Simulation summary

Calculations on triclinic Pd₂Ag₆Au₃ [#2] with r2SCAN yield a mean Bader charge (Pd) of -0.10 e, a mean Bader charge (Ag) of 0.15 e and a mean Bader charge (Au) of -0.24 e. Calculations on triclinic C₁₅H₁₇ClCuN₂O₂ [#2] with r2SCAN+rVV10 yield a mean Bader charge (N) of -1.29 e, a mean Bader charge (H) of 0.09 e, a mean Bader charge (Cu) of 1.08 e, a mean Bader charge (C) of 0.20 e, a mean Bader charge (O) of -1.19 e and a mean Bader charge (Cl) of -0.66 e. Calculations on orthorhombic SrMgAl [#44] with r2SCAN yield a mean Bader charge (Sr) of 1.26 e, a mean Bader charge (Mg) of 0.85 e and a mean Bader charge (Al) of -2.10 e. Calculations on pyrochlore Yb₂Ti₂O₇ with r2SCAN yield a mean Bader charge (Yb) of 2.17 e, a mean Bader charge (Ti) of 2.38 e and a mean Bader charge (O) of -1.30 e. With r2SCAN, we obtain for hexagonal Mg₂Zn [#180] a mean Bader charge (Mg) of 1.27 e and a mean Bader charge (Zn) of -2.54 e. Calculations on monoclinic Pt₂Ga₅ [#15] with r2SCAN yield a mean Bader charge (Pt) of -1.24 e and a mean Bader charge (Ga) of 0.50 e. With r2SCAN, we obtain for rhombohedral Cu₂O₃ [#167] a mean Bader charge (Cu) of 1.44 e and a mean Bader charge (O) of -0.96 e. Calculations on orthorhombic Zr₂RhSi [#26] with r2SCAN yield a mean Bader charge (Zr) of 1.54 e, a mean Bader charge (Rh) of -1.73 e and a mean Bader charge (Si) of -1.35 e. With r2SCAN, we obtain for cubic TaNbCo₄ [#216] a mean Bader charge (Ta) of 0.91 e, a mean Bader charge (Nb) of 0.89 e and a mean Bader charge (Co) of -0.45 e. With r2SCAN, we obtain for cubic Zr₄Rh₁₂P [#229] a mean Bader charge (Zr) of 1.78 e, a mean Bader charge (Rh) of -0.62 e and a mean Bader charge (P) of 0.28 e. With r2SCAN, we obtain for rhombohedral Sr₂Ti₇O₁₆ [#148] a mean Bader charge (Sr) of 1.60 e, a mean Bader charge (Ti) of 2.35 e and a mean Bader charge (O) of -1.23 e. With r2SCAN+rVV10, we obtain for CaSn3Te4 [I4/mmm] a mean Bader charge (Ca) of 1.46 e, a mean Bader charge (Sn) of 0.71 e and a mean Bader charge (Te) of -0.89 e. With r2SCAN, we obtain for orthorhombic NiIrSn₂ [#51] a mean Bader charge (Ni) of -0.38 e, a mean Bader charge (Ir) of -0.92 e and a mean Bader charge (Sn) of 0.65 e. Calculations on orthorhombic KTl₂MgF₅ [#71] with r2SCAN yield a mean Bader charge (K) of 0.90 e, a mean Bader charge (Tl) of 0.83 e, a mean Bader charge (Mg) of 1.78 e and a mean Bader charge (F) of -0.87 e. Calculations on tetragonal Ca₂Rh₃PtSi₄ [#115] with r2SCAN yield a mean Bader charge (Ca) of 1.41 e, a mean Bader charge (Rh) of -1.28 e, a mean Bader charge (Pt) of -1.43 e and a mean Bader charge (Si) of 0.61 e. Calculations on tetragonal Sc₂AgZn₂ [#127] with r2SCAN yield a mean Bader charge (Sc) of 1.52 e, a mean Bader charge (Ag) of -0.90 e and a mean Bader charge (Zn) of -1.07 e.